Calculations on Li<sub>2</sub>HgTe<sub>2</sub> (I4/mmm, No. 139) with r2SCAN yield a cell volume V of 304.6 Å³ and a number of formula units Z of 2.